Calculated properties

When valence-band holes in digallium pentatelluride (Ga2Te5) (I4/m, tetragonal) is calculated with PBEsol on HSE06 bands + spin-orbit coupling (remark: The mobility isn't shown to be converged with the carriers' mesh of wavevectors), the effective density of states (300 K) is 14 ×10¹⁹ per cm³, the modelled thermoelectric power at 1 × 10¹⁸ carriers/cm³ and 300 K is 600 μV/K, the modeled maximum power factor at 300 K is 32 μW/(cm K²), the ion-clamped dielectric constant is 12.9, the static dielectric constant is 21.3 and the maximum phonon energy is 29 meV.